Pu2O(PO4)2 [Cmce] by r²SCAN → valence-band effective DOS at room temperature 5.4e+20 per cm³, VB1–VB2 splitting in the spin channel of the VBM 0.00 eV, absolute energy difference between the majority- and minority-spin VBMs 1.30 eV
CaSi on Si(110), with segregated Sc by r²SCAN → γ_int 0.18 J m⁻²
FrCdCl₃ [P6₃/mmc], S atom occupying a Cl lattice site, 1 in 18 by r²SCAN → ΔE_sub 2.81 eV
SrYZn₂ [P4/mmm] by r²SCAN → D(EF) 0.56 per eV per atom
Hg₂CdZnS₄ [I-42m] by r²SCAN → single-axis rms displacement u_rms (Hg, 298 K) 0.165 Å, single-axis rms displacement u_rms (Cd, 298 K) 0.135 Å, single-axis rms displacement u_rms (Zn, 298 K) 0.121 Å, single-axis rms displacement u_rms (S, 298 K) 0.117 Å
TiTa3Fe8 [R3m] by r²SCAN → heat of formation -0.11 eV/atom
ZnPdF₄ [C2/c] by r2SCAN shifted to the HSE06 gap → zero-frequency electronic refractive index 1.66, high-frequency dielectric constant 2.77, 589 nm refractive index 1.69, long-wavelength refractive-index anisotropy 0.036, optical birefringence at 589 nm 0.043, Abbe no. 30
La2Hf2O7 [C2/m] by r²SCAN → cell volume per atom 18.1 A^3/atom
HfFe₄Zn [F-43m] by r2SCAN+SOC → μ_orb of Hf (spins ∥ a) -0.043 Bohr magnetons, μ_orb of Fe (spins ∥ a) 0.050 Bohr magnetons
CaGa₂ [P6₃/mmc] by r²SCAN → distance between nearest gallium atoms 2.64 Å, shortest Ca–Ga bond length 2.98 Å
BaIn₂ [Imma] by r²SCAN → density 6.23 g/cm3, cohesive energy (E_coh) 2.93 eV/atom, density of states at the Fermi level 0.184 per eV per atom
SbAsS3 [Pnma] by r2SCAN+rVV10 → heat of formation -0.21 eV/atom